{"formula": "tetragonal Ti3Fe4Zn", "sg": "P4/mmm", "xc": "r2SCAN", "mean Bader charge (Ti) [e]": 1.20, "mean Bader charge (Fe) [e]": -0.84, "mean Bader charge (Zn) [e]": -0.22}
{"formula": "Li2SiO3(100) (lithium metasilicate type)–Bi(0001) interface", "xc": "r2SCAN+rVV10", "remark": "this method failed a lab check: a work of adhesion's change between two substrates", "work of separation [J/m²]": 0.22, "work of adhesion (at most twice the metal's surface energy) [J/m²]": 0.22, "contact angle [degrees]": 106}
{"formula": "tetragonal CsRbYb2P2", "sg": "P4mm", "xc": "r2SCAN+rVV10", "energy above hull [meV/atom]": 48, "cohesive energy [eV/atom]": 3.17, "density [g/cm³]": 5.33, "formation energy with spin-orbit coupling [eV/atom]": -0.958}
{"formula": "V0.625Sn0.375O2", "sg": "Cmmm", "case": "random alloy", "xc": "r2SCAN+U", "remark": "The cell didn't keep the structure that is given, since the atoms of one kind of site moved 0.21 Å together, so its values are those of a distorted form", "formation energy [eV/atom]": -2.24}
{"formula": "hexagonal Ti3SnB", "sg": "P6_3/mmc", "xc": "r2SCAN", "states at the Fermi level per eV per atom of its element (Ti 3d)": 0.64, "states at the Fermi level per eV per atom of its element (Sn 5s)": 0.007, "states at the Fermi level per eV per atom of its element (Sn 5p)": 0.086, "states at the Fermi level per eV per atom of its element (B 2p)": 0.053}
{"formula": "tetragonal NaPu4Cl10", "sg": "I4/m", "xc": "r2SCAN+U", "sizes of spin moments (with spin-orbit coupling, Pu) [μB]": 5.24, "net spin moment (with spin-orbit coupling) [μB per formula unit]": 22.49}
{"formula": "VRh deposited on H-terminated diamond(111)", "xc": "r2SCAN with HSE06 band edges", "remark": "this method failed its lab check", "electron barrier [eV]": 3.85, "hole barrier [eV]": 1.45}
{"formula": "CuAgAuZn", "sg": "I-4m2", "xc": "r2SCAN", "wavelength (dip in reflectance) [nm]": 420, "reflectance (dip in reflectance) [%]": 37}